Calculations on holes in CuMo2SbO8 [C2/c] with r2SCAN + SOC (remark: The undoped crystal's own electrons and holes change the coefficient by 10 μV/K or more up to 10¹⁹ per cm³ at 600 K and up to 10²⁰ at 900 K, and the second set's often at heavier doping and lower temperature too. Those values, of which some even have their sign reversed, hang on the gap, and on giving electrons and holes the same relaxation time. r2SCAN usually makes a gap too narrow. HSE06 gives these bands a gap of 1.51 eV; The holes are so heavy that they may hop rather than move in bands, which the calculation assumes) yield a (S²σ/τ)_max at T = 300 K of 5.8 ×10¹⁰ W/(m K² s), a (S²σ/τ)_max at T = 600 K of 4.7 ×10¹⁰ W/(m K² s) and a (S²σ/τ)_max at T = 900 K of 3.7 ×10¹⁰ W/(m K² s).

Calculations on conduction electrons in HfSnS₃ [Pnma] with HSE06 + SOC yield a (S²σ/τ)_max at T = 300 K of 14 ×10¹⁰ W/(m K² s), a (S²σ/τ)_max at T = 600 K of 29 ×10¹⁰ W/(m K² s) and a (S²σ/τ)_max at T = 900 K of 42 ×10¹⁰ W/(m K² s).

With HSE06 + SOC, we obtain for mobile holes (h⁺) in CuSi₂P₃ [Cc] a (S²σ/τ)_max at T = 300 K of 15 ×10¹⁰ W/(m K² s), a (S²σ/τ)_max at T = 600 K of 30 ×10¹⁰ W/(m K² s) and a (S²σ/τ)_max at T = 900 K of 43 ×10¹⁰ W/(m K² s).

Calculations on holes in MgTa2O6 [P42/mnm] with r2SCAN + SOC yield a (S²σ/τ)_max at T = 300 K of 5.9 ×10¹⁰ W/(m K² s), a (S²σ/τ)_max at T = 600 K of 15 ×10¹⁰ W/(m K² s) and a (S²σ/τ)_max at T = 900 K of 26 ×10¹⁰ W/(m K² s).